With r2SCAN, we obtain for BaNiN3 (space group C2/m) a C44 of 7.0 GPa, a C55 of 9.6 GPa, a C66 of 8.0 GPa, a C15 of -0.9 GPa, a C25 of -1.5 GPa and a C35 of 0.8 GPa.
Calculations on CaMgNi3B (space group P6/mmm) with r2SCAN yield a C11 of 182 GPa, a C12 of 76.5 GPa, a C13 of 42.9 GPa, a C33 of 241 GPa and a C44 of 40.7 GPa.